r²SCAN+rVV10 run on SrPd2Bi in R-3m finished: principal component of the electric field gradient at the strontium site = -5.62 ×10²¹ V/m², η_Q(Sr) = 0.00, magnitude of C_Q(Sr) = 41.5 MHz, highest-frequency Sr NQR line = 6.91 MHz, principal component of the electric field gradient at the palladium site = 8.58 ×10²¹ V/m², η_Q(Pd) = 0.00
r²SCAN+rVV10 run on film of AgAlTe2 (101) on SrAgP (0001) finished: work of separation per unit area = 1.03 J/m2, shortest nearest-neighbour distance across the interface = 2.51 Å, interfacial dipole = 1.84 eV
r²SCAN+rVV10 run on CsTl6Bi2 in P4/mmm finished: principal component of the electric field gradient at the cesium site = 3.74 ×10²¹ V/m², η_Q(Cs) = 0.00, magnitude of C_Q(Cs) = 0.311 MHz, highest-frequency Cs NQR line = 0.067 MHz, principal component of the electric field gradient at the bismuth site = 42.4 ×10²¹ V/m², η_Q(Bi) = 0.00
r²SCAN+rVV10 run on AgPuH2Br8 in P-1 finished: unsigned on-site spin magnetic moment (Ag, w/ SOC) = 0.27 μ_B, unsigned on-site spin magnetic moment (Pu, w/ SOC) = 3.80 μ_B, spin contribution to the total magnetic moment with SOC = 2.89 μB per formula unit
r2SCAN run on NaBi(SO4)2 in P21/m finished: m_e* = 1.40 m_0
MACE-MPA-0 (machine-learned potential) run on KNO2 in Imm2 finished: formation energy = -1.11 eV atom⁻¹ [measured: KNO2 (orthorhombic): formation enthalpy -369.82 kJ/mol (298.15 K)]
r2SCAN run on amorphous Co73B27 (remark: a learned potential made the glass) finished: phonon heat capacity C_v(500 K) in the harmonic approximation = 0.507 J g⁻¹ K⁻¹, phonon heat capacity C_v(600 K) in the harmonic approximation = 0.517 J g⁻¹ K⁻¹
r2SCAN run on PrNi2P2 in I4/mmm finished: electronic DOS at the Fermi energy = 0.34 per eV per atom
LDA run on Pd5Se4 in P2_1/c finished: mean atomic volume = 18.1 Å³/atom
r²SCAN+U and PBEsol+U run on Ba8V7O22 in C2/m finished: position of the strongest infrared absorption band = 668 cm^-1, intensity of the strongest IR band = 3546 km/mol, total infrared intensity = 32897 km/mol, highest infrared-active longitudinal optical mode frequency = 911 cm^-1
HSE06 run on PtB in P-3m1, (11-20)-oriented surface, film 7.7 angstroms in thickness finished: N(E) within ~0.2 eV of E_F = 0.174 states/eV per atom
r²SCAN+U run on Ac3Ni2ScO9 in P-3m1 finished: unsigned on-site spin magnetic moment (Ni, w/ SOC) = 1.15 μ_B, spin contribution to the total magnetic moment with SOC = 2.00 μB per formula unit